Simulation summary

- Sc3Hf3Hg2PbB8N in P3m1, trigonal: r²SCAN unit cell volume (18 atoms) 236.7 Å³, volume per atom 13.15 Å³
- K3CdB5O10 in P2_1/c, monoclinic: SCAN unit cell volume 1033 Å³, number of atoms in the cell 76, volume per atom 13.59 Å³
- BaSrPb2O6 in P4/mmm: GGA-PBEsol unit cell volume 158.0 Å³, number of formula units Z 1
- Mg5SeTe4 in I-4m2: PBEsol+D3 unit cell volume 631.3 Å³, number of formula units Z 2
- LiFe5O8 in F-43m: r²SCAN unit cell volume (Z = 4) 585.2 Å³, volume per atom 10.45 Å³
- YC3N5 in P2_1/c, monoclinic: r²SCAN unit cell volume 358.6 Å³, number of formula units Z 4, volume per atom 9.960 Å³
- Ti6CrGa5 in Immm, orthorhombic: r²SCAN unit cell volume 364.7 Å³, number of formula units Z 2
- CaVGe2O7 in Ama2, orthorhombic: PBE+U unit cell volume (Z = 4) 616.4 Å³